According to r²SCAN, Ba2PbZrO6 in Fm-3m has an electric field gradient V_zz at Ba of 0.00 ×10²¹ V/m², an electric field gradient V_zz at Pb of 0.00 ×10²¹ V/m², an electric field gradient V_zz at Zr of 0.00 ×10²¹ V/m², an electric field gradient V_zz at O of 5.97 ×10²¹ V/m², a η of the EFG at O of 0.00 and an absolute value of the nuclear quadrupole coupling constant of oxygen of 3.69 MHz.
According to r²SCAN+rVV10, KAtCl4 in I4/mcm has an electric field gradient V_zz at K of 0.63 ×10²¹ V/m², a η of the EFG at K of 0.00, an absolute value of the nuclear quadrupole coupling constant of potassium of 0.920 MHz, a maximum potassium nuclear quadrupole resonance (NQR) frequency of 0.460 MHz, an electric field gradient V_zz at At of -418 ×10²¹ V/m² and a η of the EFG at At of 0.00.
According to r²SCAN, intermetallic EuNi2 in Fd-3m has an electric field gradient V_zz at Eu of 0.00 ×10²¹ V/m², an electric field gradient V_zz at Ni of -2.62 ×10²¹ V/m², a η of the EFG at Ni of 0.00, an absolute value of the nuclear quadrupole coupling constant of nickel of 10.3 MHz and a maximum nickel nuclear quadrupole resonance (NQR) frequency of 5.13 MHz.
At the r²SCAN level, CeAsOSe2 in P21/m shows an electric field gradient V_zz at As of -12.5 ×10²¹ V/m², a η of the EFG at As of 0.10, an absolute value of the nuclear quadrupole coupling constant of arsenic of 93.6 MHz, a maximum arsenic nuclear quadrupole resonance (NQR) frequency of 46.9 MHz, an electric field gradient V_zz at O of 0.81 ×10²¹ V/m² and a η of the EFG at O of 0.57.
At the r²SCAN level, the terbium cobalt germanide Tb3Co2Ge3 in Cmcm shows an electric field gradient V_zz at Co of -5.78 ×10²¹ V/m², a η of the EFG at Co of 0.86, an absolute value of the nuclear quadrupole coupling constant of cobalt of 58.7 MHz and a maximum cobalt nuclear quadrupole resonance (NQR) frequency of 11.6 MHz.
According to r²SCAN, La3MgAl2O9 in P-3m1 has an electric field gradient V_zz at Mg of -0.20 ×10²¹ V/m², a η of the EFG at Mg of 0.00, an absolute value of the nuclear quadrupole coupling constant of magnesium of 0.940 MHz, a maximum magnesium nuclear quadrupole resonance (NQR) frequency of 0.282 MHz and an electric field gradient V_zz at Al of 0.01 ×10²¹ V/m².
At the r²SCAN+rVV10 level, YZnInSe3 in Pnma shows an electric field gradient V_zz at Y of 3.30 ×10²¹ V/m², a η of the EFG at Y of 0.06, an electric field gradient V_zz at Zn of -3.05 ×10²¹ V/m², a η of the EFG at Zn of 0.27, an absolute value of the nuclear quadrupole coupling constant of zinc of 8.99 MHz and a maximum zinc nuclear quadrupole resonance (NQR) frequency of 2.66 MHz.
At the r²SCAN level, intermetallic Th2ScNi2 in P4/mbm shows an electric field gradient V_zz at Th of -12.1 ×10²¹ V/m², a η of the EFG at Th of 0.04, an absolute value of the nuclear quadrupole coupling constant of thorium of 909 MHz, a maximum thorium nuclear quadrupole resonance (NQR) frequency of 273 MHz, an electric field gradient V_zz at Sc of 0.38 ×10²¹ V/m² and a η of the EFG at Sc of 0.00.
According to r²SCAN, intermetallic Cu5Al in Amm2 has an electric field gradient V_zz at Al of 0.10 ×10²¹ V/m², a η of the EFG at Al of 0.02, an absolute value of the nuclear quadrupole coupling constant of aluminum of 0.357 MHz and a maximum aluminum nuclear quadrupole resonance (NQR) frequency of 0.107 MHz.
At the r²SCAN level, ThPtH in P21/m shows an electric field gradient V_zz at H of 0.03 ×10²¹ V/m².
At the r²SCAN level, the actinium cobalt carbide AcCoC2 in Amm2 shows an electric field gradient V_zz at C of 3.28 ×10²¹ V/m² and a η of the EFG at C of 0.99.
At the r²SCAN+U level, Ni2(O3)(SO4) in Pmn21 shows an electric field gradient V_zz at Ni of -4.55 ×10²¹ V/m², a η of the EFG at Ni of 0.49, an absolute value of the nuclear quadrupole coupling constant of nickel of 17.8 MHz, a maximum nickel nuclear quadrupole resonance (NQR) frequency of 9.27 MHz, an electric field gradient V_zz at S of 3.13 ×10²¹ V/m² and a η of the EFG at S of 0.56.